{"compound": "MoPdSi (molybdenum palladium silicide)", "space_group": "F-43m", "method": "r²SCAN", "remark": "another spin order may be lower", "magnetic moment per formula unit [μB]": 1.99}
{"compound": "Lu-Ac-Ir compound Lu3AcIr4", "space_group": "P4/mmm", "method": "r²SCAN", "magnetic moment per formula unit [μB]": 0.00}
{"compound": "CePdIn4", "space_group": "Cmcm", "method": "r2SCAN+rVV10", "remark": "the magnetic order is undecided", "magnetic moment per formula unit [μB]": 0.00}
{"compound": "Ca2Ni3O8", "space_group": "C2/m", "method": "r2SCAN+rVV10", "magnetic moment per formula unit [μB]": 0.00}